First-principles data

We ran DFT (r2SCAN) on the Mössbauer signal from 99Ru nuclei in HfNb<sub>2</sub>Ru<sub>5</sub>B<sub>2</sub> (space group Cmmm) and found that its mean isomer shift δ with respect to metallic ruthenium is -0.12 mm/s.

We ran DFT (r2SCAN) on the 99Ru Mössbauer spectrum of Ti5Ru4Ag (space group P4/mmm) and found that its mean isomer shift δ with respect to metallic ruthenium is 0.06 mm/s.